| compound | symmetry | system | functional | remark | result |
|---|---|---|---|---|---|
| Sc(OH)2Br | P21/m | - | r2SCAN meta-GGA | - | density 3.80 g/cm³; energy above competing phases 43 meV/atom; cohesive energy 4.65 eV/atom |
| Ba4Zr3SnO12 | P4/mmm | -1% biaxial strain parallel to (001) | DFT (PBEsol) | - | strain normal to the (001) plane 0.551 % |
| C54 titanium disilicide | - | external pressure of 4 GPa | DFT (PBEsol) | - | electron-phonon coupling constant λ 0.258; electrons' mean free path at 300 K 13.39 nm |
| SnWO5 | Pm | +0.75% biaxial strain parallel to (001) | DFT (PBEsol) | - | longest distance from Sn to its first shell of neighbours 2.156 Å; strain normal to the (001) plane -0.116 % |
| Cs2PdBrF3 | Amm2 | - | r²SCAN+rVV10 | - | formation energy -2.2 eV/atom |
| PrAlH6 | R-3m | - | HSE06 hybrid DFT | 4f levels left out | calculated band gap 3.1 eV |
| Na2(ClO4)F | Ima2 | - | r2SCAN meta-GGA | - | volume 14 Å³/atom |
| alpha-Zr2N2S | - | gap: own, wavelength: 589, thickness: 500 | r²SCAN with independent particles and r²SCAN's gap | - | spread of the onset of absorption between polarisations 0.53 eV; absorption coefficient at 589 nm 0.06 per μm; limiting solar efficiency of a film 500 nm thick 4.8 %; electronic permittivity by independent particles 8.72 |
| CsTl4BrF4 | P4mm | - | r²SCAN+rVV10 | - | net magnetic moment 0.0 μB/atom |
| KTl4F5 | I4/m | - | r2SCAN meta-GGA | - | lowest optical vibration 11 cm⁻¹; lowest polar vibration 28 cm⁻¹; width of negative permittivity between 30 and 330 cm⁻¹ 97 cm⁻¹ |
| delafossite CuGaO2 | R-3m | -1.2% biaxial strain in the (0001) plane | PET-OMat-S (machine-learned potential) | - | energy relative to the unstrained cell 2.717 meV/atom; mean in-plane stress, positive in tension -3.274 GPa |
| trilithium phosphide (Li3P) | R-3m | - | LAK | - | formation energy -0.7 eV/atom |